Formula; Symmetry; System; Method; Remark; Result
Y2W2O9; Pbcn; -; r2SCAN; -; "E_above_hull 63 meV per atom; energy of cohesion 6.79 eV per atom; density 6.77 g/cm^3; formation enthalpy with spin-orbit coupling -2.951 eV per atom"
Mg14ZnSn; P-6m2; -; r2SCAN; -; "interband part of Im ε(ω) at a photon energy of 3 eV 3.6; interband part of Im ε(ω) at a photon energy of 5 eV 0.70"
Sr2ZnSbP; P21/m; Zn vacancy, in the growth that favours it most; r2SCAN+rVV10 with HSE06 band edges; further charges may be stable; "charge-state +2 formation energy (EF at the VB maximum) 1.54 eV; charge-state +1 formation energy (EF at the VB maximum) 1.58 eV; charge-state 0 formation energy (EF at the VB maximum) 1.55 eV; charge-state -1 formation energy (EF at the VB maximum) 1.81 eV; charge-state -2 formation energy (EF at the VB maximum) 2.27 eV"
Lu2CH2; P-3m1; -; r2SCAN; -; "real part ε1 of the complex permittivity for 633 nm light 9.5; imaginary part of the dielectric function at 633 nm 8.4"
Zr2TaAg; Pmmm; -; r2SCAN; -; "interband part of Im ε(ω) at a photon energy of 3 eV 12; interband part of Im ε(ω) at a photon energy of 5 eV 9.3"
pyrochlore Lu2Mn2O7; -; calculated at 300 K; r2SCAN+U; -; "wavenumber below which vibrational modes carry 50% of the heat current 63 cm-1; wavenumber below which vibrational modes carry 90% of the heat current 255 cm-1"
NdTa7O19; P-6c2; at 300 K; r2SCAN; -; median phonon group velocity (heat-carrying modes) 2.9 km/s
cristobalite-type boron arsenate; I-4; oxygen vacancy, under the most favorable growth conditions for the defect; r2SCAN with HSE06 band edges; further charges may be stable; "charge-state +1 formation energy (EF at the VB maximum) -0.99 eV; charge-state 0 formation energy (EF at the VB maximum) 1.25 eV"
MgZn2O3; Cc; hole carriers; HSE06 + SOC; -; "maximum power factor divided by relaxation time at 300 K 24 ×10¹⁰ W/(m K² s); maximum power factor divided by relaxation time at 600 K 52 ×10¹⁰ W/(m K² s); maximum power factor divided by relaxation time at 900 K 68 ×10¹⁰ W/(m K² s)"
V6SiC3; P2_1/m; -; r2SCAN; -; volume 10.8 A^3/atom
RbTlAgCl6; C2; -; r2SCAN+rVV10; -; energy offset ΔE to the next same-spin valence band 0.31 eV
MnFe; R-3m; double counting: fixed, kelvin: 600; r2SCAN+DMFT at 600 K with a fixed double counting; -; spectral weight on magnetic ions normalised to the total at the poorer edge of the DMFT energy gap, assigned 0 if there is no gap or a broad band sets it 0.00 %